Formula	Space group	Method	Result
CaW2O6	Pnma	HSE06	cell volume V (Z = 4) 460.4 Å³
Ag2SiO5	P-1	r²SCAN	cell volume V 913.9 Å³; number of formula units Z 8